Simulation summary

Calculations on monoclinic C4 Ge2 Hf7 Ti1 Zn2 in Cm (close pair) with r2SCAN meta-GGA yield a minimum distance between the two titanium atoms of 2.915 Å.

With r2SCAN meta-GGA, we obtain for the sulfur 2p core state in wurtz-stannite Ag2CdSiS4 (reference: 2H-TaS2, in space group 194) a binding energy relative to the valence band maximum of 161.60 eV, a BE shift of 0.79 eV, a core-level shift in the initial-state approximation of 0.10 eV and a screening contribution to ΔEB of 0.69 eV.